Computed values

ScBiSe2Te, sheet, two layers, turned 180°, Te over a deeper Se / DFT (LDA) / bilayer binding energy: 0.273 J m-2
MoS2, ultrathin sheet, two monolayers stacked with a 180° twist, sulfur above molybdenum / PET-MAD-S 1.6+D3(BJ) (machine-learned potential) / bilayer binding energy: 0.441 J m-2
InGaTe2, ultrathin sheet, untwisted bilayer, Te facing a hollow of the other layer / rev-vdW-DF2 / bilayer binding energy: 0.242 J m-2
GeSb2Se4, ultrathin sheet, bilayer, one layer rotated by 180°, Se directly above Se / rev-vdW-DF2 / bilayer binding energy: 0.199 J m-2
WSSe, sheet, two layers, turned 180°, Se over W / PBE+D3(BJ) / bilayer binding energy: 0.552 J m-2
InAlO3, ultrathin sheet, 2L, parallel orientation, O eclipsing O / PET-OMat-S+D3(BJ) (machine-learned potential) / bilayer binding energy: 0.217 J m-2
In2SeS, sheet, two layers, turned 180°, S over In / r²SCAN+D3(BJ) / bilayer binding energy: 0.250 J m-2
Cd2AsI, ultrathin sheet, untwisted bilayer, I facing a hollow of the other layer / PBE+D3(BJ) / bilayer binding energy: 0.287 J m-2
GaSe, ultrathin sheet, two monolayers stacked with a 180° twist, selenium above gallium / PBE+D3(BJ) / bilayer binding energy: 0.290 J m-2
Ga2TeSe, ultrathin sheet, 2L, θ = 180°, Te-over-hollow registry / PBE+D3(BJ) / bilayer binding energy: 0.305 J m-2
Bi2SeTe2, ultrathin sheet, bilayer, parallel stacking, Te over Se / PBE+D3(BJ) / bilayer binding energy: 0.436 J m-2
Bi2S3, ultrathin sheet, bilayer, one layer rotated by 180°, S directly above S / PBE+D3(BJ) / bilayer binding energy: 0.194 J m-2
WSTe, ultrathin sheet, bilayer, parallel stacking, S over W / PBE+D3(BJ) / bilayer binding energy: 0.602 J m-2
Bi2Se3, ultrathin sheet, bilayer, one layer rotated by 180°, Se directly above Se / PBE+D3 / bilayer binding energy: 0.194 J m-2
SnTe2, ultrathin sheet, untwisted bilayer, Te over a subsurface Te site of the other layer / PBE+D3(BJ) / bilayer binding energy: 0.492 J m-2
InGaSe2, sheet, two layers, turned 180°, Se over Ga / PBE+D3 (remark: doubtful: it includes the strain energy of another functional's geometry) / bilayer binding energy: 0.269 J m-2
InGaSSe, ultrathin sheet, 2L, θ = 180°, Se-over-hollow registry / PBE+D3(BJ) / bilayer binding energy: 0.290 J m-2
CdCl2, ultrathin sheet, untwisted bilayer, Cl over a subsurface Cl site of the other layer / PBE+D3(BJ) / bilayer binding energy: 0.183 J m-2
GeSe, ultrathin sheet, bilayer, one layer rotated by 180°, Ge directly above Ge / rev-vdW-DF2 / bilayer binding energy: 0.251 J m-2
WS2, ultrathin sheet, bilayer, parallel stacking, S over W / PBE+D3(BJ) / bilayer binding energy: 0.526 J m-2
InTe, ultrathin sheet, bilayer, one layer rotated by 180°, Te directly above Te / PET-MAD-S 1.6+D3(BJ) (machine-learned potential) / bilayer binding energy: 0.164 J m-2
InGaSeTe, ultrathin sheet, two monolayers stacked with a 180° twist, selenium above indium / PBE+D3(BJ) / bilayer binding energy: 0.299 J m-2
SbBiSeTe2, ultrathin sheet, 2L, parallel orientation, Te eclipsing Te / PBEsol+D3 / bilayer binding energy: 0.237 J m-2
BiAsSe2Te, sheet, two layers, parallel, Te over Se / PBE+D3(BJ) / bilayer binding energy: 0.255 J m-2